r²SCAN+U+rVV10 run on TiWO2(PO4)2 in #85 finished: shear modulus G = 62 GPa, tensile modulus = 141 GPa
r²SCAN run on CaSc2Ag3 in #123 finished: shear modulus G = 28.1 GPa, tensile modulus = 73.9 GPa, Poisson ratio (ν) = 0.32, density ρ = 5.85 g/cm^3, bulk modulus B = 67.3 GPa, universal anisotropy index A^U = 0.13
r²SCAN+U run on NiIn2SnO6 in #146 finished: shear modulus G = 73.8 GPa, tensile modulus = 194 GPa, Poisson ratio (ν) = 0.32, density ρ = 7.03 g/cm^3, bulk modulus B = 173 GPa, universal anisotropy index A^U = 0.11
r²SCAN run on ytterbium nickel borocarbide in #139 finished: shear modulus G = 85.9 GPa, tensile modulus = 223 GPa, Poisson ratio (ν) = 0.30, density ρ = 8.50 g/cm^3, bulk modulus B = 184 GPa, universal anisotropy index A^U = 0.43
r²SCAN run on NbNi5Cu2Te2 in #139 finished: shear modulus G = 32 GPa, tensile modulus = 88 GPa
r²SCAN run on Zr3IrAu2Al3 in #189 finished: shear modulus G = 74.2 GPa, tensile modulus = 192 GPa, Poisson ratio (ν) = 0.29, density ρ = 9.57 g/cm^3, bulk modulus B = 153 GPa, universal anisotropy index A^U = 0.34
r²SCAN run on La8GaAl7O24 in #221 finished: shear modulus G = 140 GPa, tensile modulus = 343 GPa, Poisson ratio (ν) = 0.23, density ρ = 6.64 g/cm^3, bulk modulus B = 211 GPa, universal anisotropy index A^U = 0.17
r²SCAN run on Y6As2P3S in C2/m finished: shear modulus G = 62.9 GPa, tensile modulus = 153 GPa, Poisson ratio (ν) = 0.21, density ρ = 4.82 g/cm^3, bulk modulus B = 88.9 GPa, universal anisotropy index A^U = 0.40